Formula, Space group, System, Functional, Result
Sr₃Ga₂As₄, #15, -, r2SCAN+rVV10, elastic constant (C46) -2.1 GPa
YLuN₂, #164, +2.4% biaxial strain in the (0001) plane, WC, "energy relative to the unstrained cell 18.98 meV/atom; mean in-plane stress, positive in tension 8.862 GPa"